{"formula": "CaIr4Ge2", "sg": "#136", "case": "193Ir Mössbauer spectroscopy", "xc": "r2SCAN", "isomeric shift of iridium referred to Ir metal [mm/s]": -0.40}